Computed values

Calculations on RbAgS in Cmcm with r2SCAN+rVV10 yield a ⟨V_Bader⟩(Rb) of 26.7 Å3, a ⟨V_Bader⟩(Ag) of 26.9 Å3 and a ⟨V_Bader⟩(S) of 31.7 Å3.
Calculations on Ag₂ZnSnTe₃S in Cm with r2SCAN+rVV10 yield a modulus of rigidity of 15.0 GPa, a Young's modulus (Y) of 41.0 GPa, a Poisson ratio of 0.36, a density ρ of 5.82 g/cm^3, a hydrostatic bulk modulus of 49.8 GPa and a universal elastic anisotropy index of 1.0.
With r2SCAN+rVV10, we obtain for P6/mmm ThNi2(10-11) on Fm-3m MgS(100) (remark: this method failed a lab check: work of separation) a work of separation W_sep of 1.02 J/m2.
Calculations on TlNiInF₆ in P312 with r2SCAN+U yield a m_h (∥ ab) of 2.1 m0 and a m_h* along c of 1.3 m0.
Calculations on Ba2ScMg2Bi4 in C2/m with r2SCAN+rVV10 yield a 11 component of the elastic stiffness tensor in Voigt notation of 66.1 GPa, a 12 component of the elastic stiffness tensor in Voigt notation of 20.3 GPa, a 13 component of the elastic stiffness tensor in Voigt notation of 23.2 GPa, a 22 component of the elastic stiffness tensor in Voigt notation of 76.3 GPa, a 23 component of the elastic stiffness tensor in Voigt notation of 36.3 GPa and a 33 component of the elastic stiffness tensor in Voigt notation of 49.1 GPa.
Calculations on amorphous In17Te75Se8 with r2SCAN+rVV10 (remark: a learned potential made the glass; its conductivities tend to be high) yield a k_min(300 K) in the Cahill-Pohl model of 0.24 W/(m K), a Cahill-Pohl lower limit to the thermal conductivity at high T of 0.24 W/(m K), a longitudinal elastic wave speed of 2.24 km s⁻¹ and a transverse acoustic velocity of 1.22 km s⁻¹.
With DFT-r2SCAN, we obtain for Er₂Ni₂Ga in Immm (remark: 4f levels left out) a calculated VBM–CBM gap of 0.0 eV.
With MACE-MPA-0 (machine-learned potential), we obtain for BaSrHg2P2 in P-3m1 a bulk modulus B_0 of 39 GPa.
With r2SCAN+rVV10, we obtain for TiN(100) deposited on RuAs₂(101) (remark: this method failed a lab check: work of separation) a work of separation W_sep of 1.63 J/m2.
With DFT-r2SCAN, we obtain for Sr2AuGa3 in P-6m2 a CIE L* of 79, an a* value of -5, a b* coordinate in CIELAB colour space of 3 and a metric chroma C*_ab of 6.
With r2SCAN+U, we obtain for TlGa₂NpBr₆ in P2₁/c a ⟨q_Bader⟩(Tl) of 0.72 e, a ⟨q_Bader⟩(Ga) of 0.69 e, a ⟨q_Bader⟩(Np) of 1.99 e and a ⟨q_Bader⟩(Br) of -0.68 e.
Calculations on Lu₂AsTe in P6₃/mmc (at the lattice parameters of Sc₂AsTe) with MS0 yield a N(E) within ~0.2 eV of E_F of 0.379 states/eV per atom.
With r2SCAN+U, we obtain for CuNiCoO₄ in Imma a local magnetic moment on Cu of 0.65 μB, a local magnetic moment on Ni of -1.25 μB and a local magnetic moment on Co of 0.06 μB.
With r2SCAN+rVV10, we obtain for Pbcn FeAl3Si2(001) on I-4 ZnAl2Te4(100) (remark: this method failed a lab check: work of separation) a work of separation W_sep of 1.10 J/m2.
Calculations on potassium germanium tribromide in P2₁/m with r2SCAN+rVV10 yield a m*_DOS (electrons) of 0.93 m0, an effective conduction band density of states (300 K) of 2.3e+19 cm^-3, a CB1–CB2 separation of 0.07 eV, an effective mass (holes) of 2.7 m0, a density of states effective mass of holes of 6.5 m0 and a valence band effective density of states N_v at 300 K of 4.1e+20 cm^-3.
Calculations on a Si self-interstitial (Siᵢ) in HP2-silicon(IV) sulfide with DFT-HSE06 yield a (-1/-2) thermodynamic transition level above the valence band edge of 3.22 eV and a (-1/-2) thermodynamic transition level below the conduction band edge of 0.64 eV.
Calculations on Pd₃AgSn₂Sb₆ in R3̄ with optB88-vdW yield a N(E) within ~0.4 eV of E_F of 0.504 states/eV per atom.
With DFT-r2SCAN, we obtain for Sr₃InP₃ in Pnma a formation energy of -1.2 eV/atom.
Calculations on LaMgRh4 in F-43m with DFT-r2SCAN yield a formation energy of -0.5 eV/atom.
With r2SCAN shifted to the HSE06 gap, we obtain for RbNi(CN)₂Cl in I4/mmm a n_⊥c (λ = 589 nm) of 1.77 and a RI at 589 nm (along c) of 1.76.
Calculations on holes in the valence band of actinium sesquioxide in P3̄m1 with r2SCAN + SOC yield a 300 K Seebeck coefficient when doped to 1e+18 carriers per cubic centimeter of 742 μV/K, a 300 K Seebeck coefficient when doped to 1e+19 carriers per cubic centimeter of 544 μV/K, a 300 K Seebeck coefficient when doped to 1e+20 carriers per cubic centimeter of 347 μV/K and a 300 K Seebeck coefficient when doped to 1e+21 carriers per cubic centimeter of 159 μV/K.
Calculations on BaSrMgNbO₆ in F4̄3m with DFT-r2SCAN yield a N(E_F) of 0.38 per eV per atom.
With DFT-r2SCAN, we obtain for Sm₁₀S₁₉ in P4₂/n a ⟨q_Bader⟩(Sm) of 1.95 e and a ⟨q_Bader⟩(S) of -1.02 e.
Calculations on Ta₂BeP in P2₁/m with DFT-r2SCAN yield a partial DOS of Ta 5d states at E_F per eV and Ta atom of 0.68 and a partial DOS of P 3p states at E_F per eV and P atom of 0.090.